We ran r2SCAN+rVV10 on PbCdSe2 (space group P3m1) and found that its lowest q = 0 optical phonon frequency ν$_{opt}$ (minus sign if imaginary) is 16.32 cm^-1. We ran DFT (r2SCAN) on the rubidium chromium rhodium oxide RbCr$_{2}$RhO$_{8}$ (space group No. 12) and found that its cell volume per atom is 15.5 Å³/atom. When the (100) surface of Gd3MgO (space group Pm-3m) is calculated with DFT (r2SCAN), the surface energy σ is 0.96 J/m². We ran r2SCAN+rVV10 on Rb3NaNp2Se6 (space group C2/m) and found that its calculated band gap is 1.40 eV. We ran DFT (r2SCAN) on intermetallic Ca$_{4}$MgAg (space group No. 216) and found that its intraband plasma frequency is 2.57 eV, its root-mean-square Fermi velocity is 3.00 ×10⁵ m/s and its interconnect figure of merit ρλ is 23.7 ×10⁻¹⁶ Ω m². We ran r2SCAN+rVV10 on the zirconium hafnium niobium selenide Zr$_{2}$HfNbSe$_{8}$ (space group No. 12) (+2% (100) biaxial strain) (remark: without LO-TO splitting) and found that its top zone-centre optical mode is 257 cm^-1. When GdCu5 (space group P6/mmm) is calculated with DFT (r2SCAN), the 5d orbital population per Gd atom (occupied states) is 2.4, the occupied Gd 5d band center relative to the Fermi level is -2.84 eV, the 4f orbital population per Gd atom (occupied states) is 7.0, the occupied Gd 4f band center relative to the Fermi level is -5.53 eV, the 3d orbital population per Cu atom (occupied states) is 9.7 and the occupied Cu 3d band center relative to the Fermi level is -3.23 eV. When C$_{8}$H$_{20}$BiCuI$_{5}$N (space group No. 2) is calculated with r2SCAN+rVV10, the cell volume per atom is 13.6 Å³/atom. We ran DFT (PBEsol) on CoAl7 (space group P2/m) and found that its DOS near E$_{F}$ (about ±0.2 eV) is 0.458 states/eV per atom, its isotropic shear modulus μ (Hill approximation) is 40.51 GPa, its aggregate Young's modulus Y (VRH) is 107.4 GPa, its isotropic Poisson ratio (VRH) is 0.326, its longitudinal wave velocity of the polycrystalline aggregate is 6.721 km/s and its polycrystalline shear wave velocity is 3.417 km/s. When a Cu-on-Ta antisite in silver copper tantalum selenide AgCu$_{2}$TaSe$_{4}$ (space group No. 111) is calculated with r2SCAN+rVV10 with HSE06 band edges, the unpaired electron count at charge +1 is 1, the unpaired electron count at charge 0 is 2, the unpaired electron count at charge -1 is 3, the unpaired electron count at charge -2 is 2 and the unpaired electron count at charge -3 is 1. When tetragonal barium tungsten oxide is calculated with DFT (r2SCAN), the isotropic shear modulus μ (Hill approximation) is 26.24 GPa, the aggregate Young's modulus Y (VRH) is 69.18 GPa, the elastic stiffness coefficient c$_{11}$ is 98.91 GPa, the elastic stiffness coefficient c$_{12}$ is 58.17 GPa, the elastic stiffness coefficient c$_{13}$ is 44.31 GPa and the elastic stiffness coefficient c$_{33}$ is 85.38 GPa. When intermetallic Ca$_{2}$NiPdSn$_{4}$ (space group No. 38) is calculated with DFT (r2SCAN), the shortest Ni–Sn bond length is 2.69 Å, the shortest Pd–Sn bond length is 2.75 Å, the shortest Ca–Ni bond length is 3.03 Å and the shortest Ca–Pd bond length is 3.06 Å.